Calculated properties

MgAgAl (space group No. 63) / PET-OMAD-S (machine-learned potential) / frequency of the lowest Γ-point optical mode (negative values denote imaginary frequencies) 69.39 cm^-1
Heusler FeCo2In (space group Fm-3m) / PET-OMat-S (machine-learned potential) / frequency of the lowest Γ-point optical mode (negative values denote imaginary frequencies) 169.0 cm^-1